1. triclinic Ge11Si18As3 [P1]: DFT-r2SCAN computed band-gap energy 0.00 eV
2. triclinic BC20BrF14 [P-1]: DFT-HSE06 computed band-gap energy 2.70 eV
3. orthorhombic tungsten vanadium nitride (WV3N4) [Cmm2]: DFT-r2SCAN computed band-gap energy 0.00 eV
4. Hf12Sn3TaO32 [C2]: DFT-HSE06 computed band-gap energy 0.90 eV
5. monoclinic Pb3GeO5 [P2_1]: DFT-r2SCAN computed band-gap energy 2.76 eV
6. RbGeP [R3m]: WC computed band-gap energy 0.59 eV
7. triclinic magnesium vanadium fluoride (MgVF6) [P-1]: GW (G0W0@r²SCAN) computed band-gap energy 4.06 eV
8. orthorhombic barium calcium selenide (BaCaSe6) [Amm2]: HSE12s computed band-gap energy 0.98 eV
9. orthorhombic carbon (C) [Fmmm]: DFT-HSE06 computed band-gap energy 0.00 eV [measured: C (diamond, Fd-3m): band gap 5.4 eV (300 K)]
10. monoclinic PS3F [Pc]: revPBE0 computed band-gap energy 4.12 eV
11. tetragonal Gd4SiO4(AsO4)3 [P-4m2]: DFT-HSE06 computed band-gap energy 0.93 eV
12. rhombohedral titanium nitride bromide (TiNBr) [R-3m]: LDA (VWN) computed band-gap energy 0.53 eV